Simulation summary

formula & symmetry & functional & remark & total spin moment [μB per formula unit] \\
\hline
orthorhombic TaTe$_{5}$ & #63 & rev-vdW-DF2 & - & 0.00 \\
tetragonal AgCo & #123 & r2SCAN+rVV10 & another spin order may be lower & 1.87 \\
DyNiAl & P-62m & r2SCAN meta-GGA & 4f moments left out & 0.00 \\
tetragonal RuTa$_{2}$ & #139 & r2SCAN meta-GGA & - & 0.20 \\
monoclinic Ca$_{4}$O$_{5}$Zn & #12 & r2SCAN meta-GGA & - & 0.00 \\
rhombohedral GaO$_{6}$SbZn$_{2}$ & #146 & r2SCAN meta-GGA & - & 0.00 \\
tetragonal Cu$_{4}$Sc$_{3}$ & #139 & r2SCAN+rVV10 & other calculations of this phase find no net moment & 1.03 \\
cubic GeMn$_{2}$V & #225 & r2SCAN meta-GGA & - & 4.93 \\
trigonal K$_{3}$MoO$_{5}$ & #164 & r2SCAN+U & - & 0.00 \\
trigonal Ge$_{2}$MgNi$_{2}$O$_{8}$ & #165 & PBE+U & - & 0.00 \\
rhombohedral AlFeO$_{3}$ & #155 & DFT (PBEsol) & - & 0.00 \\
LiV2O5 & P21/m & r2SCAN+U & - & 0.00 \\
triclinic CoMn$_{6}$O$_{12}$Sb & #1 & PBE+U & another spin order may be lower & 26.0 \\
Cs3Cu2Br5 & P21/m & DFT-LDA & - & 0.00 \\
rhombohedral InLi$_{2}$Mg$_{2}$ & #166 & r2SCAN meta-GGA & - & 0.00 \\
LaPd2Tl & Fm-3m & r2SCAN meta-GGA & - & 0.00 \\
NdCuBi$_2$ & P4/nmm, #129 & r2SCAN+rVV10 & 4f moments left out & 0.00 \\
hexagonal calcium zinc oxysulfide (CaZnOS) & #186 & r2SCAN meta-GGA & - & 0.00 \\
trigonal AgNb$_{2}$S$_{4}$ & #156 & rev-vdW-DF2 & - & 0.00 \\
Ag3CdIn4 & P1 & r2SCAN+rVV10 & - & 0.00 \\
tetragonal LaLi$_{2}$O$_{4}$Sc & #119 & r2SCAN meta-GGA & - & 0.00 \\
orthorhombic Al$_{4}$GaN$_{5}$ & #36 & r2SCAN meta-GGA & - & 0.00 \\
orthorhombic BHf$_{3}$N$_{2}$ & #71 & r2SCAN meta-GGA & - & 0.00 \\
MnCo10Al9 & P1 & r2SCAN meta-GGA & - & 0.00 \\